| formula | space group | case | theory | result | expt. |
|---|---|---|---|---|---|
| sudovikovite (platinum diselenide) | - | - | r2SCAN+D3(BJ) | a 3.728 angstrom; unit-cell parameter c 5.242 angstrom; theoretical density 9.290 g cm⁻³; mean NN distance 2.513 angstrom; mean interatomic distance between platinum and its 6 nearest neighbouring atoms 2.513 angstrom | a = 3.732, c = 5.072 Å (CdI2 type), density = 9.53 g/cm³ |
| rhombohedral Ca3PtZn8 | #166 | Cu_Zn (6-fold site), site fraction 1/32 | r²SCAN | a 5.373 angstrom; unit-cell parameter c 25.80 angstrom; average nearest-neighbor distance at the 6-coordinate dopant site 2.577 angstrom; per-atom volume change ΔV/V0 -0.394 % | - |